Simulation summary

Within GGA-PBEsol, monoclinic SrZrAs2O8 (#12) is found to have a cell volume of 359.2 Å³ and a number of formula units Z of 2. Within r²SCAN, tetragonal Y2ScMg4Ir3 (#127) is found to have a unit cell volume (Z = 2) of 414.4 Å³. Ni6AuAg3In2 (P3m1) was studied in HSE, where its unit-cell volume equals 191.4 Å³, its number of formula units Z equals 1 and its volume per atom equals 15.95 Å³. tetragonal Cu2Hg2SiSe5 (#81) was studied in r²SCAN+rVV10, where its cell volume V equals 1870 Å³ and its number of atoms in the cell equals 80. Within r²SCAN+rVV10, monoclinic K3Ba2NpSe6 (#12) is found to have a unit cell volume (Z = 2) of 798.0 Å³ and a volume per atom of 33.25 Å³. LaGa2 (P6/mmm) was studied in GGA-PBEsol, where its volume of the conventional unit cell equals 69.16 Å³, its number of formula units Z equals 1 and its volume per atom equals 23.05 Å³. tetragonal CuFeCl4 (#112) was studied in r²SCAN+U, where its cell volume V (Z = 2) equals 298.8 Å³. trigonal LiCdBiF6 (#143) was studied in SevenNet-0 (machine-learned potential), where its conventional cell volume (9 atoms) equals 112.3 Å³.